According to hybrid DFT (HSE06), AgNiCoO4 [No. 33] (temperature: 300) has a κL along c at room temperature (HSE06, phonon BTE) of 8.23 W/mK.